{"formula": "BaCoTaO5", "sg": "C2/c", "xc": "r2SCAN+U", "separation of the two highest valence bands in the VBM spin channel [eV]": 0.00}
{"formula": "CaYSc₂Se₄", "sg": "#10", "case": "point defect V_{Se} (q = 0) (next to 1 Ca, 3 Sc and 2 Y), 32-atom cell, from the pure elements", "xc": "DFT-r2SCAN", "E_f [eV]": 4.33}
{"formula": "NbHTe₂", "sg": "#160", "xc": "r2SCAN+rVV10", "K/μ": 1.50, "longitudinal elastic wave velocity (vl) [km/s]": 3.39, "transverse sound velocity [km/s]": 2.02, "average sound velocity [km/s]": 2.23, "θD [K]": 242, "minimal lattice thermal conductivity (k_min) [W/m·K]": 0.55}
{"formula": "CuGePS", "sg": "#29", "xc": "the study of doping limits (r2SCAN, against HSE06's band edges)", "p-type doping limit relative to the valence band maximum [eV]": -0.52, "n-type Fermi-level limit below EC [eV]": 0.152}
{"formula": "GeTeSeS glass (atomic ratio Ge:Te:Se:S = 10:11:5:74)", "xc": "r2SCAN+rVV10", "remark": "a learned potential made the glass", "gravimetric density [g/cm³]": 2.886, "elastic modulus [GPa]": 12.957, "mean coordination number": 2.223, "avg. bond length [Å]": 2.225, "energy of formation from the elements [eV per atom]": -0.001}
{"formula": "Co₂IrGa", "sg": "#216", "xc": "DFT-r2SCAN", "atomisation energy per atom [eV per atom]": 5.00, "volumetric mass density [g/cm³]": 12.56, "formation energy with SOC [eV per atom]": -0.143}
{"formula": "PON", "sg": "C2", "xc": "DFT-r2SCAN", "volumetric mass density [g/cm³]": 2.13, "atomisation energy per atom [eV per atom]": 4.73}
{"formula": "Sr₂Ni₄GeAs₃", "sg": "#115", "xc": "DFT-r2SCAN", "mean Bader effective charge QB of Sr [e]": 1.37, "mean Bader effective charge QB of Ni [e]": -0.14, "mean Bader effective charge QB of Ge [e]": -0.13, "mean Bader effective charge QB of As [e]": -0.68}
{"formula": "TlCaPuBr₆", "sg": "#163", "xc": "r2SCAN+U", "average volume per atom [Å^3/atom]": 38.2}
{"formula": "Pt₂Ge₃", "sg": "#194", "xc": "DFT-r2SCAN", "perceptual lightness L*": 81, "CIELAB a*": 2, "b* coordinate in CIELAB colour space": -1, "colour coordinate C* (CIELAB)": 2}
{"formula": "MnPd₁₁", "sg": "#71", "case": "spins alternating (110) planes", "xc": "DFT-PBEsol", "density of states within about 0.4 eV of the Fermi energy [states/eV per atom]": 1.447, "largest local magnetic moment (spin contribution) [μB]": 3.859, "energy relative to the FM-initialized state [meV per Mn atom]": -29.02}
{"formula": "Fe3TiSb2(PO4)6", "sg": "P1", "xc": "r2SCAN+U", "total spin moment (SOC included) [μB per formula unit]": 4.00}
{"formula": "YMg₂Cr₃S₈", "sg": "#166", "xc": "DFT-r2SCAN", "lattice vibrational free energy at 50 K [meV per atom]": 45, "lattice vibrational free energy at 100 K [meV per atom]": 43, "lattice vibrational free energy at 200 K [meV per atom]": 31, "lattice vibrational free energy at 298 K [meV per atom]": 9, "lattice vibrational free energy at 600 K [meV per atom]": -97, "lattice vibrational free energy at 1000 K [meV per atom]": -297}
{"formula": "ordered Ba₀.₅Sr₀.₅S", "sg": "#166", "xc": "r2SCAN+rVV10 and r2SCAN", "Froehlich coupling parameter of the electron polaron": 1.93, "conduction-band polaron binding energy [meV]": 67, "effective mass of the electron polaron [m_e]": 0.65, "hole polaron coupling constant (Froehlich alpha)": 2.67, "hole polaron binding energy [meV]": 94, "effective mass of the hole polaron [m_e]": 1.4}
{"formula": "1L MoSe₂/Sc (0001)", "xc": "r2SCAN+rVV10 with HSE06 band edges", "remark": "the sheet didn't stay whole; this method failed a lab check: a barrier's change between two contacts, against spectra", "Schottky barrier to the conduction band [eV]": 0.573, "Schottky barrier to the valence band [eV]": 1.23}
{"formula": "Mg2Ni2H5", "sg": "P4/mmm", "xc": "DFT-r2SCAN", "unscreened free-electron (Drude) plasma energy [eV]": 4.79, "smallest principal Drude plasma energy ħω_p [eV]": 3.17, "position of the lowest plasmon resonance [eV]": 17.31, "onset of interband transitions [eV]": 0.47, "−Re(ε)/Im(ε) at a wavelength of 633 nm": 0.02, "percentage of solar radiation absorbed by an opaque slab [%]": 47}
{"formula": "Pm-3m NiAl(110) on Im-3m V(110)", "xc": "r2SCAN+rVV10", "ideal work of separation (W_sep) [J/m²]": 4.36, "closest atomic contact across the interface [Å]": 2.33, "ΔΦ (NiAl relative to V) [eV]": -0.0149}
{"formula": "Na₃Bi(BO₃)(PO₄)", "sg": "#11", "xc": "DFT-r2SCAN", "energy above the convex hull [meV per atom]": 28, "atomisation energy per atom [eV per atom]": 4.89, "volumetric mass density [g/cm³]": 4.15, "formation energy with SOC [eV per atom]": -2.161}
{"formula": "ScHf₃Ir₁₂", "sg": "#123", "case": "point defect V_{Ir} (q = 0) (site 4 of 5), 32-atom cell, from the pure elements", "xc": "MACE-MPA-0 (machine-learned potential)", "E_f [eV]": 2.16}
{"formula": "NiPd3Pt2", "sg": "P4/mmm", "case": "(103) surface", "xc": "DFT-r2SCAN", "E_surf [J/m²]": 1.66}
{"formula": "α-quartz SiO₂", "case": "S_{O}–Hᵢ", "xc": "PBE0", "remark": "the host may rearrange around S_O–H_i(+2)", "(+2/+1) level relative to the valence band maximum [eV]": 0.54}
{"formula": "SrZn₂Si₂", "sg": "#11", "xc": "DFT-r2SCAN", "unscreened free-electron (Drude) plasma energy [eV]": 3.44, "smallest principal Drude plasma energy ħω_p [eV]": 1.43, "position of the lowest plasmon resonance [eV]": 13.76, "percentage of solar radiation absorbed by an opaque slab [%]": 47, "daylight transmission at 10 nm thickness [%]": 20, "width of the energy range where the principal components of Re ε differ in sign [eV]": 0.01}
{"formula": "a-Hf₂Y₂O₇/4H-SiC stack", "xc": "r2SCAN with hybrid band edges", "remark": "a learned potential made the glass", "Ev(4H-SiC) - Ev(Hf₂Y₂O₇) [eV]": 2.52}
{"formula": "ordered Zr₀.₅Hf₀.₅Si", "sg": "#31", "xc": "DFT-PBEsol", "density of states within about 0.4 eV of the Fermi energy [states/eV per atom]": 0.293}